{"compound": "ZrTi2PtO (zirconium titanium platinum oxide)", "space_group": "I4/mcm, tetragonal", "method": "PBEsol+DMFT", "coefficient of the T-linear term in the electronic heat capacity [mJ/(mol K²)]": 11.670}
{"compound": "TaV2 Laves phase", "space_group": "Fd-3m, cubic", "method": "PBEsol+DMFT", "coefficient of the T-linear term in the electronic heat capacity [mJ/(mol K²)]": 16.794}
{"compound": "TiMnRuSn", "space_group": "F-43m", "method": "PBEsol+DMFT", "coefficient of the T-linear term in the electronic heat capacity [mJ/(mol K²)]": 22.552}
{"compound": "LaMnRuP2 (lanthanum manganese ruthenium phosphide)", "space_group": "I-4m2, tetragonal", "method": "PBEsol+DMFT", "coefficient of the T-linear term in the electronic heat capacity [mJ/(mol K²)]": 11.460}
{"compound": "TaCo5Cu2", "space_group": "I4/mmm", "method": "PBEsol+DMFT", "coefficient of the T-linear term in the electronic heat capacity [mJ/(mol K²)]": 89.44}
{"compound": "Cr4IrRhSi2 (chromium iridium rhodium silicide)", "space_group": "P-4m2, tetragonal", "method": "PBEsol+DMFT", "coefficient of the T-linear term in the electronic heat capacity [mJ/(mol K²)]": 44.752}
{"compound": "V-Rh-Co compound V3Rh3Co2", "space_group": "Immm, orthorhombic", "system": "at a pressure of 8 GPa", "method": "PBEsol+DMFT", "coefficient of the T-linear term in the electronic heat capacity [mJ/(mol K²)]": 35.088}
{"compound": "Co2PdNi3As3 (cobalt palladium nickel arsenide)", "space_group": "Amm2, orthorhombic", "method": "PBEsol+DMFT", "coefficient of the T-linear term in the electronic heat capacity [mJ/(mol K²)]": 8.901}
{"compound": "IrPdO2 (iridium palladium oxide)", "space_group": "R-3m, rhombohedral", "method": "PBEsol+DMFT", "remark": "doubtful: differences from other cells or methods may come from unequal k-meshes, smearings or other settings", "coefficient of the T-linear term in the electronic heat capacity [mJ/(mol K²)]": 12.224}
{"compound": "Co-Pd-Pt compound Co2PdPt5", "space_group": "I4/mmm, tetragonal", "system": "uniaxially strained by -1.2% along [001]", "method": "PBEsol+DMFT", "coefficient of the T-linear term in the electronic heat capacity [mJ/(mol K²)]": 192.00}
{"compound": "RuCrP2 (ruthenium chromium phosphide)", "space_group": "Pmc21, orthorhombic", "method": "PBEsol+DMFT", "coefficient of the T-linear term in the electronic heat capacity [mJ/(mol K²)]": 10.716}
{"compound": "W-Ru-Ir compound WRuIr2", "space_group": "Amm2, orthorhombic", "method": "PBEsol+DMFT", "coefficient of the T-linear term in the electronic heat capacity [mJ/(mol K²)]": 3.880}
{"compound": "V-Mn-Co-Pt compound VMnCoPt", "space_group": "Pmmm, orthorhombic", "method": "PBEsol+DMFT", "coefficient of the T-linear term in the electronic heat capacity [mJ/(mol K²)]": 34.888}
{"compound": "Zr3TiC2Pb2", "space_group": "P3m1", "method": "PBEsol+DMFT", "coefficient of the T-linear term in the electronic heat capacity [mJ/(mol K²)]": 9.840}
{"compound": "Ti-Ni-Bi compound TiNi6Bi", "space_group": "P4/mmm, tetragonal", "method": "PBEsol+DMFT", "remark": "doubtful: differences from other cells or methods may come from unequal k-meshes, smearings or other settings", "coefficient of the T-linear term in the electronic heat capacity [mJ/(mol K²)]": 11.720}
{"compound": "Cr-Co compound CrCo3", "space_group": "I4/mmm, tetragonal", "system": "(001) plane strained biaxially by -0.5%", "method": "PBEsol+DMFT", "coefficient of the T-linear term in the electronic heat capacity [mJ/(mol K²)]": 27.324}